DFT results

## half-Heusler TiIrSb
r2SCAN, of the electrons alone, at long wavelengths results
refractive index: 4.027
double refraction: 0.000

## In2 Mg1 Se4 (R-3m)
r2SCAN, of the electrons alone, at long wavelengths results
refractive index: 2.468
double refraction: 0.042

## Na4Ga3Ge3O12Cl sodalite
r2SCAN, of the electrons alone, at long wavelengths results
refractive index: 1.582
double refraction: 0.000

## B16 Ba7 O31 (C2)
r2SCAN, of the electrons alone, at long wavelengths results
refractive index: 1.626
double refraction: 0.112

## I1 K1 O3 (R3)
r2SCAN, of the electrons alone, at long wavelengths results
refractive index: 1.807
double refraction: 0.120
measured: I1 K1 O3 (monoclinic): refractive index = 1.7 (single crystal, at 589 nm, least principal value)

## Na3 Nb1 O4 (I-42m)
r2SCAN, of the electrons alone, at long wavelengths results
refractive index: 1.596
double refraction: 0.003

## Li3Sc(BO3)2 (P-1)
PBEsol, of the electrons alone, at long wavelengths results
refractive index: 1.797
double refraction: 0.088

## Au1 C4 N4 Tl1 (C2/m)
r2SCAN, of the electrons alone, at long wavelengths results
refractive index: 1.667
double refraction: 0.253

## C4 Cu1 N3 (Cc)
r2SCAN, of the electrons alone, at long wavelengths results
refractive index: 1.724
double refraction: 0.491

## Bi2 Cs2 O6 Zr1 (R-3m)
r2SCAN, of the electrons alone, at long wavelengths results
refractive index: 1.979
double refraction: 0.274

## thiogallate-type CdAl2S4
r2SCAN, of the electrons alone, at long wavelengths results
refractive index: 2.155
double refraction: 0.029

## Pt1 S1 Si1 (P213)
r2SCAN, of the electrons alone results
refractive index: 3.776
double refraction: 0.000